Computed values

At the r2SCAN level, VPdS2 (R-3m) shows a volume of the unit cell (hexagonal axes, 12 atoms) of 191.7 Å³ and a volume per atom of 15.98 Å³.